Computed values

1. Te-Ga-Sb-Se glass (28 at.% Ga, 27 at.% Sb and 6 at.% Se, balance Te): r²SCAN+rVV10 (remark: a learned potential made the glass; its conductivities tend to be high) amorphous limit of thermal conductivity (Cahill–Pohl) at 300 K 0.31 W/(m K), Cahill minimum lattice thermal conductivity κ$_{min}$ at high temperature 0.32 W/(m K), longitudinal elastic wave speed 2.68 km/s, shear wave velocity 1.52 km/s
2. silicon aluminum yttrium oxide glass (Al/(Si+Al+Y) = 0.21, Y/(Si+Al+Y) = 0.11): r²SCAN+rVV10 (remark: a learned potential made the glass) amorphous limit of thermal conductivity (Cahill–Pohl) at 300 K 1.1 W/(m K), Cahill minimum lattice thermal conductivity κ$_{min}$ at high temperature 1.2 W/(m K), longitudinal elastic wave speed 5.97 km/s, shear wave velocity 3.45 km/s